Within DFT-r2SCAN, Y4Ir2In5 (space group P2/m) is found to have a real dielectric function ε1(633 nm) of -7.3 and an imaginary permittivity ε″ at 633 nm of 15. Fr2Ag2TiSe4 (space group C222) was studied in DFT-HSE06, where its theoretical energy gap equals 2.15 eV. K4Nb2Si8O23 (space group P-1) was studied in DFT-r2SCAN, where its second-order elastic constant C44 equals 34.0 GPa, its second-order elastic constant C55 equals 31.7 GPa, its second-order elastic constant C66 equals 38.8 GPa, its second-order elastic constant C14 equals 3.0 GPa, its second-order elastic constant C15 equals 0.0 GPa and its second-order elastic constant C16 equals -8.6 GPa. MgAu5Zn6 (space group Immm) was studied in DFT-r2SCAN, where its Im ε_inter at ħω = 3 eV equals 9.1 and its Im ε_inter at ħω = 5 eV equals 3.3. Within DFT-r2SCAN, MgAg2ZnAl (space group P3m1) is found to have a ħω_p (intraband, unscreened) of 6.76 eV, a smallest principal value of unscreened ħω_p of 6.70 eV, a lowest plasmon energy of 9.82 eV, a solar absorptance at zero transmittance of 35 %, a T_vis of a 10 nm film of 20 % and a width of the photon-energy range with hyperbolic dispersion of 0.00 eV. Within DD-r2SCANH, neutral V_Si (8-fold site) in ordered Ru2Ge1.5Si1.5 (space group C2) (40 atoms per supercell) (remark: doubtful: the k-points may have missed a band edge, or a crossing of bands) is found to have a theoretical occupied-unoccupied gap of 0.222 eV. Within r2SCAN+rVV10 shifted to the HSE06 gap, C4H10O6Zn (space group C2/c) is found to have a refractive index n (λ → ∞) of 1.56, an ε∞ of 2.43, a n(589 nm) of 1.57, a Δn (long-wavelength limit) of 0.135, a 589 nm birefringence of 0.141 and an Abbe number (νd) of 66. Within r2SCAN+U, AgCu4F8 (space group C2/m) is found to have a principal EFG component Vzz at the Ag site of 2.61 ×10²¹ V/m² and a quadrupole asymmetry parameter for silver of 0.99. Within r2SCAN+rVV10 with HSE06 band edges, the Sr2B2O5(101) [P21/c]/SiO2(10-10) [P3221] heterojunction is found to have a valence band step from the substrate to the film of 2.61 eV and a conduction band step from the substrate to the film of 0.912 eV. Within DFT-r2SCAN, Y2CoZn2 (space group C2/m) is found to have a plasma energy ħω_p of 2.51 eV, a root mean square (RMS) electron velocity on the Fermi surface of 2.79 ×10⁵ m/s, a ρ0 × λ of 23.9 ×10⁻¹⁶ Ω m², a plasma frequency along the direction where it is lowest of 1.67 eV, a largest intraband plasma frequency of 3.22 eV and a ρ0λ along the best axis of 16.1 ×10⁻¹⁶ Ω m². Hf3CoC (space group Cmcm) was studied in DFT-r2SCAN, where its plasma energy ħω_p equals 2.00 eV, its root mean square (RMS) electron velocity on the Fermi surface equals 2.21 ×10⁵ m/s, its ρ0 × λ equals 29.6 ×10⁻¹⁶ Ω m², its plasma frequency along the direction where it is lowest equals 1.46 eV, its largest intraband plasma frequency equals 2.74 eV and its ρ0λ along the best axis equals 16.6 ×10⁻¹⁶ Ω m². Within DFT-HSE06, Ge_Ga in Ti10Ga6C (space group P-31m) (substitution level 1/18) is found to have an energy of substitution of -0.82 eV. Zr2NbPd9 (space group P4/mmm) was studied in DFT-r2SCAN, where its theoretical energy gap equals 0.00 eV. Within r2SCAN+rVV10, C9H10N4O (space group P-1) is found to have an electron band mass of 4.20 m_0. Within HSE06 with spin–orbit coupling, conduction electrons in Li2ZrTeO6 (space group R3) is found to have a Seebeck coefficient S at T = 600 K and doping concentration 1e+18 cm⁻³ of -646 uV/K, a Seebeck coefficient S at T = 600 K and doping concentration 1e+19 cm⁻³ of -448 uV/K, a Seebeck coefficient S at T = 600 K and doping concentration 1e+20 cm⁻³ of -255 uV/K and a Seebeck coefficient S at T = 600 K and doping concentration 1e+21 cm⁻³ of -96 uV/K. Within DFT-HSE06, Zr on Sr's site in Sr2Zr7O16 (space group R-3) is found to have a charge-state transition level (+2/0) referenced to the VBM of 4.36 eV and a charge-state transition level (+2/0) under the CBM of 1.30 eV. Within r2SCAN+rVV10 with HSE06 band edges, SnS2 on In2Se3-oct is found to have a conduction band step from the bottom layer to the top layer of 0.465 eV. Within ensemble Monte Carlo (on r2SCAN's valleys corrected by HSE06), GeS2 (space group Pmc21) (bands: hse06, direction: fastest, kelvin: 300, field: 100, length: 50) (remark: with the atoms held under strain) is found to have an E-field to attain 90% of max. electron velocity of 120 kV/cm and a relative decrease in electron velocity between the peak-velocity field and twice that field of 2 %. Mg_Sn in MgSn(BO3)2 (space group R-3) was studied in r2SCAN with HSE06 band edges (remark: further charges may be stable), where its charge-state transition level (−1/−2) referenced to the VBM equals 2.53 eV and its charge-state transition level (−1/−2) under the CBM equals 3.31 eV. LaNiSn (space group Pnma) was studied in DFT-r2SCAN, where its reflectivity (450 nm) equals 49 %, its reflectivity (550 nm) equals 47 %, its reflectivity (633 nm) equals 46 % and its reflectivity (650 nm) equals 47 %. Within DFT-r2SCAN, MoNi2Au (space group P4/mmm) is found to have an average Mo Bader charge of 0.55 e, an average Ni Bader charge of -0.12 e and an average Au Bader charge of -0.32 e. Within DFT-r2SCAN, Si_Zr–Ga_Zr in baddeleyite (ZrO2) (remark: the host may rearrange around Ga_Zr–Si_Zr(+1); a level of Ga_Zr–Si_Zr may be missing) is found to have a charge-state transition level (+1/0) referenced to the VBM of 0.00 eV. Within r2SCAN+rVV10, RbAuI2Br6 (space group P-1) is found to have a size of the I NMR quadrupolar coupling CQ of 2782 MHz and a max. NQR freq. (I) of 834 MHz. Within DFT-r2SCAN, SrReO2N (space group Pmma) is found to have a Sr 4d contribution to N(EF) in states per eV per Sr atom of 0.036, a Re 5d contribution to N(EF) in states per eV per Re atom of 0.78, an O 2p contribution to N(EF) in states per eV per O atom of 0.14 and a N 2p contribution to N(EF) in states per eV per N atom of 0.080.